First-principles data

formula, symmetry, system, functional, remark, result
Bi3Sn2Ba, Pmmn, -, r2SCAN+rVV10, -, calculated SOC-corrected band gap 0.00 eV
La3ZnGaSe7, P63, "La vacancy, in the growth that favours it most", r2SCAN+rVV10 with HSE06 band edges, -, "defect formation energy ΔH_D,q (q = +1, E_F = E_V) 2.64 eV; defect formation energy ΔH_D,q (q = 0, E_F = E_V) 3.64 eV; defect formation energy ΔH_D,q (q = -1, E_F = E_V) 3.89 eV; defect formation energy ΔH_D,q (q = -2, E_F = E_V) 4.35 eV; defect formation energy ΔH_D,q (q = -3, E_F = E_V) 5.25 eV"
α-NbO2, I41/a, "+1% biaxial strain in the (001) plane, other dimensions held", MACE-MPA-0 (machine-learned potential), -, total energy per atom referenced to zero strain 3.249 meV per atom; average of the two in-plane principal stresses (tension taken as positive) 4.153 GPa
amorphous Si–O (33.3 at.% Si and 66.7 at.% O), -, "Se dopant on a Si site, mean over sites", hybrid DFT (HSE06), this method missed its lab check; a learned potential made the glass; HSE06 spreads holes too much in silica; only 3 of 6 sites gave a value; often inside a band, "ε_vert(+1→+2) − E_VBM -1.31 eV; vertical transition level (+1 → +2), depth below the conduction band minimum 8.80 eV"
SnInV4Nb2, P4/mmm, -, DFT (r2SCAN), -, density ρ 7.71 g/cm^3; energy relative to competing phases 22 meV per atom; cohesive energy (E_coh) 4.79 eV/atom; density of states at the Fermi level 0.75 per eV per atom
Al2PBi, I-42d, -, PET-OMat-S (machine-learned potential), -, softest optical mode frequency at q = 0 (negative if unstable) 60.77 cm-1
SrCuSeF, P4/nmm, O on F's site, hybrid DFT (HSE06), -, acceptor ionization energy (0/-) 0.11 eV; E_c − ε(0/-) 2.38 eV
C23H38N2O, C2, -, r2SCAN+rVV10, -, average C Bader charge 0.15 e; average H Bader charge 0.01 e; average O Bader charge -1.28 e; average N Bader charge -1.25 e
ordered Al2As0.5Sb0.5Bi, P2/m, at 1 GPa, PET-MAD-S 1.6 (machine-learned potential), -, softest optical mode frequency at q = 0 (negative if unstable) 24.75 cm-1
PuLaBr6, R-3, -, r2SCAN+rVV10, -, absolute value of the spin moment μ_S at the Pu site (SOC included) 4.63 μB; net μ_spin (SOC) 4.86 μB per formula unit
antifluorite magnesium germanide, -, "C dopant on a Ge site, in the growth that favours it most", r2SCAN with HSE06 band edges, -, "defect formation energy ΔH_D,q (q = 0, E_F = E_V) 1.71 eV"
IrRhNiCr, Pmm2, -, DFT (r2SCAN), -, CIE L* 86; a* coordinate in CIELAB color space 0.00; b* value 2; C*_ab 2